Np2O(PO4)2 (#64) was studied in r2SCAN+U, where its net magnetic moment μ equals 0.00 μB/atom.
Within r2SCAN + SOC, positive charge carriers (holes) in Ba(ClO4)2·3H2O (#176) (remark: The holes are so heavy that they may hop rather than move in bands, which the calculation assumes) is found to have a peak relaxation-time-normalized power factor at 300 K of 10 ×10¹⁰ W/(m K² s) and a peak relaxation-time-normalized power factor at 600 K of 9.0 ×10¹⁰ W/(m K² s).
Within r2SCAN + SOC, C12H12AgN3O5 (#2) is found to have a spin splitting of the valence band of 0.00 meV, a VB spin-splitting coefficient α of 0.00 eV Å, an energy separation of the spin-split conduction bands of 0.00 meV and a conduction band spin splitting parameter αc of 0.00 eV Å.
SrCo4As12 (#204) was studied in r2SCAN meta-GGA, where its ΔEf equals -0.35 eV per atom.
Within HSE06 hybrid DFT, Y2Co(SO4)2(TeO3)2 (#2) is found to have a theoretical VBM–CBM gap of 4.74 eV.
Within r2SCAN + SOC, Na3AgO2 (#72) is found to have a thermoelectric power of the undoped crystal at 900 K with density-of-states scattering of -678 μV/K.
The (100) surface plane of SrHgGeSe4 (#40) (outermost layer a half-occupied layer of Sr, subsurface Se, from the bulk band edges) was studied in r2SCAN+rVV10, where its surface electron affinity (EA) equals 3.18 eV.
Ag5TeSe6 (#12) was studied in r2SCAN meta-GGA, where its electronic density of states N(EF) with SO coupling equals 0.52 per eV per atom.
AcV3(BO3)4 (R3) was studied in r2SCAN + SOC, where its m_orb(V) for M ∥ c equals -0.028 Bohr magnetons and its orbital contribution to the V magnetic moment with spins oriented along the a axis equals -0.028 Bohr magnetons.
RbPb2Br5 (I4/mcm) was studied in r2SCAN and r2SCAN+rVV10, where its static dielectric constant equals 29.3.
Within r2SCAN meta-GGA, BaMg2Sb2 (#164) is found to have a λ (r2SCAN, electron doping of 0.05 e/atom) of 0.164, a r2SCAN logarithmically averaged phonon energy ħω_log with 0.05 added electrons per atom of 13.2 meV, a r2SCAN superconducting transition temperature from anisotropic theory with 0.05 added electrons per atom of 0.0 K and a superconducting critical temperature Tc with 0.05 added electrons per atom in r2SCAN of 0.0 K.
SrScGa (#129) was studied in r2SCAN meta-GGA, where its main component Vzz of the EFG tensor at Sr equals -0.49 ×10²¹ V/m², its quadrupole asymmetry parameter for strontium equals 0.00, its magnitude of the Sr quadrupole coupling constant equals 3.64 MHz, its highest-frequency Sr NQR line equals 0.606 MHz, its main component Vzz of the EFG tensor at Sc equals 2.88 ×10²¹ V/m² and its quadrupole asymmetry parameter for scandium equals 0.00.
Within HSE06 hybrid DFT, Cr5FeIr2N2 (#139) (remark: doubtful) is found to have a mean atomic volume of 13.0 Å3/atom.
Within r2SCAN+U, LiLa2FeO6 (#148) is found to have a mean atomic volume of 11.3 Å3/atom.
Within r2SCAN+rVV10, IrF3(10-11) (R-3c)/HfO2(001) (Pbca), lattice match 2 is found to have a minimum distance across the interface d_min of 1.91 Å and an interface dipole potential step ΔV of 2.30 eV.
Within r2SCAN + SOC, electron carriers in ZnS (zinc sulphide) (#186) is found to have a peak relaxation-time-normalized power factor at 600 K of 4.8 ×10¹⁰ W/(m K² s) and a peak relaxation-time-normalized power factor at 900 K of 8.2 ×10¹⁰ W/(m K² s).